Computed values

Within PBEsol+DMFT, Ca2Ni4AgSb3 [P-4m2] is found to have a Sommerfeld parameter γ of 18.68 mJ/(mol K²).